First-principles data

Crystal  Symmetry  System  Functional  Result  expt.
Rb3Sn2Br9  P3m1  -  an independent-particle absorption spectrum (r2SCAN+rVV10, shifted to HSE06's gap)  Δn(589 nm) 0.080; optical constant n at 589 nm 1.30; theoretical absorption onset offset E_onset − E_g 0.20 eV  -
Cs2BaPbF6  R3  -  r2SCAN  ρ 5.13 g/cc; cohesive energy per atom 4.29 eV per atom  -
Sc3Ti2GeSi2  Cmcm  -  PBE  magnetic moment 0.0 Bohr magnetons per atom  -
Pb5Ta4O15  P-3m1  -  HSE06  V/N 14 Å³ per atom  -
Zr2Te4O11Cl2  P-1  -  r2SCAN+rVV10  static dielectric constant 16  -
K2Tl8Se5  I422  -  a learned potential, which relaxed it where DFT didn't  MLIP equilibrium volume V_0 30.14 Å³ per atom; formation energy E_f from a purely MLIP-based relaxation -0.530 eV per atom; energy relative to competing phases after MLIP-only relaxation 0.0 meV/atom  -
ZnBe(SeCN)4  P2_1  -  G0W0 from r2SCAN, before the exciton  theoretical G0W0 band gap without excitonic effects 6.04 eV  -
PbZrTe  P4/nmm  -  HSE06 with spin-orbit coupling  HSE06 band gap including spin–orbit coupling 0.00 eV  -
InAsO4  Cmcm  spin-unpolarized  r2SCAN  ρ 5.36 g/cc; cohesive energy per atom 4.37 eV per atom  -
wurtzite ZnS  -  -  PET-OMAD-S (machine-learned potential)  formation enthalpy -0.8 eV per atom  ZnS (phase not stated): formation enthalpy -205.6 kJ/mol (298 K)
Gd3Pd2Si3  Cmcm  -  PBE+U  highest spin magnetic moment among all atomic sites 6.970 Bohr magnetons  -
YAlN2  P3m1  (0001) in-plane biaxial strain of -2%  PBEsol  bulk modulus 148 GPa  -
Ba2PI  R-3m  -  AFQMC on the volume (with the RPA's size correction and r2SCAN+rVV10's curve)  volume from auxiliary-field quantum Monte Carlo 39.62 Å³ per atom; bulk modulus from auxiliary-field quantum Monte Carlo 31 GPa  -
TaNb3O8  C2/m  -  PBE  near-Fermi-level density of states (DOS, window half-width ≈ 0.4 eV) 0.469 states/eV per atom  -
BiSb3O6  R-3m  -  r2SCAN+rVV10  ω_max(Γ) without LO-TO splitting 702 cm^-1; Raman shift of the strongest line from 120 to 400 cm⁻¹ 236 cm^-1; scattering efficiency S of the strongest band at Raman shifts from 120 to 400 cm⁻¹ 1338.0 10⁻⁹ per cm and steradian; Raman efficiency summed over all non-longitudinal modes between 120 and 400 cm⁻¹ 1970.8 10⁻⁹ per cm and steradian; integrated intensity of the strongest Raman peak between 120 and 400 cm⁻¹ relative to the whole spectrum 50 %  -
K2MgSn  P6_3/mmc  -  r2SCAN+rVV10  formation enthalpy -0.2 eV per atom  -
LaBe13  Fm-3c  -  r2SCAN+rVV10  V/N 10 Å³ per atom  -
orthorhombic NaBF4  -  -  PBE  ρ 2.37 g/cc; ΔE vs. competing phases -171 meV/atom; cohesive energy per atom 4.95 eV per atom  density 2.47 g/cm³ (293.15 K)
BaB2C6  P6/mmm  -  r2SCAN  ρ 3.16 g/cc; ΔE vs. competing phases -18 meV/atom; cohesive energy per atom 6.93 eV per atom; density of states at the Fermi level 0.04 per eV per atom  -
TiVMoC2  R3m  -  PBEsol  bulk modulus 248 GPa  -
B2 RhGa  Pm-3m  (211) surface  r2SCAN  E_surf 1.5 J m⁻²  -
Cs4C29  P2/m  -  PBEsol  V/N 14 Å³ per atom  -
L12 LuAl3  -  -  PBEsol  softest optical mode frequency at q = 0 (negative if unstable) 189.1 cm^-1; electron-phonon coupling strength λ 0.251; electronic mean free path at T = 300 K 18.72 nm  -
K2PtCl4  P4/mmm  -  r2SCAN, of the electrons alone  n 1.632  refractive index 1.553 (at 589 nm, along c)
MgIn2  I41/amd  -  r2SCAN  formation enthalpy -0.1 eV per atom  -
RhTeI  C2/m  -  r2SCAN+D3  magnetic moment 0.0 Bohr magnetons per atom  -
pyrochlore Cd2Nb2O7  -  -  r2SCAN  formation enthalpy -2.4 eV per atom  -
BaMgSn  P4/nmm  -  PBE  formation enthalpy -0.6 eV per atom  -
NaSr2LaTe4  P2/m  -  r2SCAN  ρ 4.87 g/cc; ΔE vs. competing phases 25 meV/atom; cohesive energy per atom 4.04 eV per atom  -
GeSbI2  P-3m1  -  r2SCAN+rVV10  V/N 36 Å³ per atom  -
CsRbCl2  Fm-3m  -  r2SCAN  r2SCAN electronic dielectric constant 2.68  -
Th(AsO4)Cl  C2/m  -  DD-r2SCANH with spin-orbit coupling  theoretical band gap 7.2 eV  -